First-principles data

compound & symmetry & functional & result \\
\hline
aeschynite-type Ta2CaO6 & - & r2SCAN shifted to the HSE06 gap & E_onset (direct absorption, α = 1/μm) 5.30 eV; computed offset of the absorption onset above the band gap 0.15 eV; E_onset (direct absorption, α = 10/μm) 5.49 eV; α_direct at λ = 589 nm 0.00 per μm; ideal solar cell efficiency for a 0.5 μm thick absorber with direct absorption only 0.0 % \\
phenakite-type BeLi2F4 & - & r2SCAN shifted to the HSE06 gap & E_onset (direct absorption, α = 1/μm) 10.27 eV; computed offset of the absorption onset above the band gap 0.22 eV; E_onset (direct absorption, α = 10/μm) 10.78 eV; α_direct at λ = 589 nm 0.00 per μm; ideal solar cell efficiency for a 0.5 μm thick absorber with direct absorption only 0.0 % \\
FeRb2F5 & Pnma & r2SCAN+U shifted to the HSE06 gap & E_onset (direct absorption, α = 1/μm) 5.24 eV; computed offset of the absorption onset above the band gap 0.03 eV; E_onset (direct absorption, α = 10/μm) 6.09 eV; α_direct at λ = 589 nm 0.00 per μm; ideal solar cell efficiency for a 0.5 μm thick absorber with direct absorption only 0.0 % \\
AlMgKH6 & P312 & r2SCAN shifted to the HSE06 gap & E_onset (direct absorption, α = 1/μm) 5.22 eV; computed offset of the absorption onset above the band gap 1.04 eV; E_onset (direct absorption, α = 10/μm) 5.63 eV; α_direct at λ = 589 nm 0.00 per μm; ideal solar cell efficiency for a 0.5 μm thick absorber with direct absorption only 0.0 % \\
C4H6HgN8 & I41/a & r2SCAN+rVV10 shifted to the HSE06 gap & E_onset (direct absorption, α = 1/μm) 5.60 eV; computed offset of the absorption onset above the band gap 0.19 eV; E_onset (direct absorption, α = 10/μm) 5.88 eV; α_direct at λ = 589 nm 0.00 per μm; ideal solar cell efficiency for a 0.5 μm thick absorber with direct absorption only 0.0 % \\
ordered CaSe0.25S0.75 & P4/mmm & r2SCAN shifted to the HSE06 gap & E_onset (direct absorption, α = 1/μm) 4.09 eV; computed offset of the absorption onset above the band gap 0.86 eV; E_onset (direct absorption, α = 10/μm) 4.23 eV; α_direct at λ = 589 nm 0.00 per μm; ideal solar cell efficiency for a 0.5 μm thick absorber with direct absorption only 0.4 % \\
CuZn2F6 & P21/c & r2SCAN shifted to the HSE06 gap & E_onset (direct absorption, α = 1/μm) 4.75 eV; computed offset of the absorption onset above the band gap 0.04 eV; E_onset (direct absorption, α = 10/μm) 8.18 eV; α_direct at λ = 589 nm 0.00 per μm; ideal solar cell efficiency for a 0.5 μm thick absorber with direct absorption only 0.0 % \\
GaMgF5 & Immm & r2SCAN shifted to the HSE06 gap & E_onset (direct absorption, α = 1/μm) 8.55 eV; computed offset of the absorption onset above the band gap 0.48 eV; E_onset (direct absorption, α = 10/μm) 9.16 eV; α_direct at λ = 589 nm 0.00 per μm; ideal solar cell efficiency for a 0.5 μm thick absorber with direct absorption only 0.0 % \\
Na4WO5 & P-1 & r2SCAN shifted to the HSE06 gap & E_onset (direct absorption, α = 1/μm) 5.12 eV; computed offset of the absorption onset above the band gap 0.08 eV; E_onset (direct absorption, α = 10/μm) 5.36 eV; α_direct at λ = 589 nm 0.00 per μm; ideal solar cell efficiency for a 0.5 μm thick absorber with direct absorption only 0.0 % \\
ordered Ba2Ge0.5Si0.5S4 & Pmc2_1 & r2SCAN+rVV10 shifted to the HSE06 gap & E_onset (direct absorption, α = 1/μm) 3.66 eV; computed offset of the absorption onset above the band gap 0.09 eV; E_onset (direct absorption, α = 10/μm) 4.56 eV; α_direct at λ = 589 nm 0.00 per μm; ideal solar cell efficiency for a 0.5 μm thick absorber with direct absorption only 0.7 % \\
C4H11NO4 & Pca21 & r2SCAN+rVV10 shifted to the HSE06 gap & E_onset (direct absorption, α = 1/μm) 6.82 eV; computed offset of the absorption onset above the band gap 0.12 eV; E_onset (direct absorption, α = 10/μm) 7.22 eV; α_direct at λ = 589 nm 0.00 per μm; ideal solar cell efficiency for a 0.5 μm thick absorber with direct absorption only 0.0 % \\
C22H16CoN14S2 & P-1 & r2SCAN+rVV10 shifted to the HSE06 gap & E_onset (direct absorption, α = 1/μm) 4.35 eV; computed offset of the absorption onset above the band gap 0.89 eV; E_onset (direct absorption, α = 10/μm) 4.56 eV; α_direct at λ = 589 nm 0.00 per μm; ideal solar cell efficiency for a 0.5 μm thick absorber with direct absorption only 0.1 % \\
VBeCsO4 & Pnma & r2SCAN shifted to the HSE06 gap & E_onset (direct absorption, α = 1/μm) 4.87 eV; computed offset of the absorption onset above the band gap 0.03 eV; E_onset (direct absorption, α = 10/μm) 5.10 eV; α_direct at λ = 589 nm 0.00 per μm; ideal solar cell efficiency for a 0.5 μm thick absorber with direct absorption only 0.0 % \\
SnRhF6 & P-1 & r2SCAN shifted to the HSE06 gap & E_onset (direct absorption, α = 1/μm) 3.07 eV; computed offset of the absorption onset above the band gap 0.17 eV; α_direct at λ = 589 nm 0.00 per μm; ideal solar cell efficiency for a 0.5 μm thick absorber with direct absorption only 3.5 % \\
C9H7IN2O & P-1 & r2SCAN+rVV10 shifted to the HSE06 gap & E_onset (direct absorption, α = 1/μm) 3.81 eV; computed offset of the absorption onset above the band gap 0.08 eV; E_onset (direct absorption, α = 10/μm) 3.84 eV; α_direct at λ = 589 nm 0.00 per μm; ideal solar cell efficiency for a 0.5 μm thick absorber with direct absorption only 0.2 % \\
SnMn2K3Cl9 & P-3m1 & r2SCAN+U+rVV10 shifted to the HSE06 gap & E_onset (direct absorption, α = 1/μm) 4.00 eV; computed offset of the absorption onset above the band gap 0.13 eV; E_onset (direct absorption, α = 10/μm) 4.11 eV; α_direct at λ = 589 nm 0.00 per μm; ideal solar cell efficiency for a 0.5 μm thick absorber with direct absorption only 0.0 % \\
calcite-type InBO3 & - & r2SCAN shifted to the HSE06 gap & E_onset (direct absorption, α = 1/μm) 5.22 eV; computed offset of the absorption onset above the band gap 0.52 eV; E_onset (direct absorption, α = 10/μm) 6.95 eV; α_direct at λ = 589 nm 0.00 per μm; ideal solar cell efficiency for a 0.5 μm thick absorber with direct absorption only 0.0 % \\
NpCa2RbO6 & R3 & r2SCAN shifted to the HSE06 gap & E_onset (direct absorption, α = 1/μm) 3.37 eV; computed offset of the absorption onset above the band gap 0.07 eV; E_onset (direct absorption, α = 10/μm) 4.30 eV; α_direct at λ = 589 nm 0.00 per μm; ideal solar cell efficiency for a 0.5 μm thick absorber with direct absorption only 1.6 % \\
PbCs2F8 & C2/m & r2SCAN shifted to the HSE06 gap & E_onset (direct absorption, α = 1/μm) 6.98 eV; computed offset of the absorption onset above the band gap 1.82 eV; E_onset (direct absorption, α = 10/μm) 7.24 eV; α_direct at λ = 589 nm 0.00 per μm; ideal solar cell efficiency for a 0.5 μm thick absorber with direct absorption only 0.0 % \\
Y2CaSi2S8 & Cc & r2SCAN shifted to the HSE06 gap & E_onset (direct absorption, α = 1/μm) 3.81 eV; computed offset of the absorption onset above the band gap 0.06 eV; E_onset (direct absorption, α = 10/μm) 4.33 eV; α_direct at λ = 589 nm 0.00 per μm; ideal solar cell efficiency for a 0.5 μm thick absorber with direct absorption only 0.3 % \\
C11H15N3O7 & P-1 & r2SCAN+rVV10 shifted to the HSE06 gap & E_onset (direct absorption, α = 1/μm) 3.18 eV; computed offset of the absorption onset above the band gap 0.05 eV; E_onset (direct absorption, α = 10/μm) 3.18 eV; α_direct at λ = 589 nm 0.00 per μm; ideal solar cell efficiency for a 0.5 μm thick absorber with direct absorption only 2.9 % \\
ScInB2O6 & R-3 & r2SCAN shifted to the HSE06 gap & E_onset (direct absorption, α = 1/μm) 6.31 eV; computed offset of the absorption onset above the band gap 0.33 eV; E_onset (direct absorption, α = 10/μm) 6.45 eV; α_direct at λ = 589 nm 0.00 per μm; ideal solar cell efficiency for a 0.5 μm thick absorber with direct absorption only 0.0 % \\
Rb4CuCd3F12 & I4/mmm & r2SCAN shifted to the HSE06 gap & E_onset (direct absorption, α = 1/μm) 4.18 eV; computed offset of the absorption onset above the band gap 0.16 eV; E_onset (direct absorption, α = 10/μm) 7.01 eV; α_direct at λ = 589 nm 0.00 per μm; ideal solar cell efficiency for a 0.5 μm thick absorber with direct absorption only 0.0 % \\
PaCoO4 & P4/nbm & r2SCAN+U shifted to the HSE06 gap & E_onset (direct absorption, α = 1/μm) 2.97 eV; computed offset of the absorption onset above the band gap 0.11 eV; E_onset (direct absorption, α = 10/μm) 3.33 eV; α_direct at λ = 589 nm 0.00 per μm; ideal solar cell efficiency for a 0.5 μm thick absorber with direct absorption only 5.0 % \\